Simulation summary

DFT (r2SCAN) predicts that the silver antimonide Ag3Sb (Pmmn) has a unit cell volume of 155.7 Å³ and a number of formula units Z of 2.
hybrid DFT (HSE06) gives intermetallic NbCrMo (Imma) a unit cell volume of 182.9 Å³, a number of formula units Z of 4 and a volume per atom of 15.24 Å³.
DFT-PBEsol gives the copper nickel hydride CuNiH3 (Pm-3m) a unit cell volume (5 atoms) of 32.07 Å³.
DFT (LDA) gives Si4CGe3 (Amm2) a unit cell volume (16 atoms) of 281.1 Å³ and a volume per atom of 17.57 Å³.
optB88-vdW gives ZnCl2 (zinc dichloride) (R-3m) a unit cell volume (hexagonal axes, 9 atoms) of 193.1 Å³.
DFT-PBEsol predicts that the strontium lanthanum ruthenium silicide SrLaRu2Si2 (P4mm) has a unit cell volume (Z = 1) of 128.9 Å³.
PBE+U gives the barium calcium vanadium oxide Ba3CaV4O12 (Pmmm) a unit cell volume (20 atoms) of 247.6 Å³ and a volume per atom of 12.38 Å³.
r²SCAN+rVV10 predicts that YMnTe3 (P4/nmm) has a unit cell volume of 286.3 Å³ and a number of atoms in the cell of 10.
DFT (r2SCAN) gives Pr3Si2S8I (C2/c) a unit cell volume of 1374 Å³ and a number of formula units Z of 4.
PET-OMat-S (machine-learned potential) predicts that Pb2Hg2S3Se (P3m1) has a unit cell volume of 258.8 Å³ and a number of formula units Z of 1.
DFT-PBEsol predicts that LaBiAl2O6 (Imm2) has a unit cell volume of 216.0 Å³ and a number of formula units Z of 2.
PET-OMat-S (machine-learned potential) gives the aluminum gallium oxide AlGaO3 (R3c) a unit cell volume (hexagonal axes) of 281.5 Å³ and a number of formula units Z of 6.
DFT-PBEsol gives Pb4Zn2S3Se3 (C2/m) a unit cell volume of 607.3 Å³ and a number of formula units Z of 2.
DFT-PBEsol predicts that La3Ni4Si2 (C2/m) has a unit cell volume of 341.1 Å³, a number of formula units Z of 2 and a volume per atom of 18.95 Å³.
DFT (r2SCAN) gives LiGe2P3 (Cc) a unit cell volume (Z = 4) of 484.7 Å³ and a volume per atom of 20.19 Å³.
mBEEF gives PtBr3 (platinum tribromide) (P321) a unit cell volume (12 atoms) of 339.4 Å³.
DFT (r2SCAN) gives Ba2Zn3As2O2 (I4/mmm) a unit cell volume of 346.0 Å³ and a number of formula units Z of 2.
r²SCAN+rVV10 predicts that MgCN2 (R-3m) has a unit cell volume (hexagonal axes) of 129.0 Å³ and a number of formula units Z of 3.
DFT (r2SCAN) predicts that GeAs2S2Te2 (I-4m2) has a unit cell volume (Z = 2) of 343.7 Å³.
DFT (LDA) gives ScBN2 (P-6m2) (remark: doubtful: it relaxed to a cell whose proportions differ from the given one's by over 8%) a unit cell volume (4 atoms) of 50.19 Å³.
DFT (r2SCAN) predicts that HfCoSi2 (Cmcm) has a unit cell volume of 227.3 Å³, a number of atoms in the cell of 16 and a volume per atom of 14.21 Å³.
hybrid DFT (HSE06) gives inverse spinel zinc orthostannate (P4_122) a unit cell volume (28 atoms) of 325.4 Å³.
optB86b-vdW+U predicts that BaPbTiSnO6 (Pm) has a unit cell volume (10 atoms) of 135.3 Å³.
optPBE-vdW gives Mg4SnSiO8 (P3m1) a unit cell volume of 162.5 Å³ and a number of atoms in the cell of 14.